Calculated properties

La$_4$Mg$_7$Ge$_6$ in C2/m, (001)-oriented surface, terminated by a half layer of Mg, with LaMg beneath by r2SCAN meta-GGA => change in distance of the outermost Mg atoms from the slab midplane on relaxation -0.39 Å
Hf$_3$NbPd$_2$ in P4mm by DFT (PBEsol) => lowest optical phonon frequency at Γ (imaginary shown as negative) 64.09 cm-1
C7H10O5 in P1 by G0W0+BSE => E$_b$^exc of the direct-exciton ground state 4.001 eV, first bright exciton energy E$_X$ 6.632 eV, n(589 nm) with excitonic effects 1.553
Ga$_2$Al$_3$P$_3$Sb$_2$ in R3m, lattice fixed to that of Ga$_2$Al$_3$P$_3$As$_2$ by DFT (PBEsol) => lowest optical phonon frequency at Γ (imaginary shown as negative) 22.15 cm-1
MnNbO$_3$F in P2$_1$/m by r²SCAN+U => 2p-projected electron count per F site in the occupied bands 5.7, F 2p-band center vs. VBM (occupied states) -4.74 eV
Cd$_2$NiTeO$_6$ in P2$_1$/c by r²SCAN+U => volume 11 Å^3/atom
Hg$_3$ZnTe$_4$ in I$\bar{4}$2m by HSE06 hybrid DFT => computed bandgap 0.5 eV
V$_2$MoSi$_6$ in C222 by r2SCAN meta-GGA => DOS(E$_F$) 0.39 per eV per atom
Ca$_2$Mg$_3$CdNiS$_7$ in Pc by r2SCAN meta-GGA => elastic shear modulus 20 GPa, Young's modulus E 53 GPa
Ag$_2$CrO$_2$ in P$\bar{3}$m1 by r2SCAN meta-GGA => saturation magnetic polarisation J$_s$ 0.49 T, spin polarization at E$_F$ 84 %
CsBiMgSe$_3$ in P2$_1$/m by HSE06 hybrid DFT => computed bandgap 2.2 eV
Ba$_6$NiAgAu$_2$ in R3 by r2SCAN meta-GGA => computed bandgap 0.0 eV